Computed values

compound  symmetry  method  density of states at the Fermi level [per eV per atom]
intermetallic SrPdZnGa2  #119  DFT-r2SCAN  0.54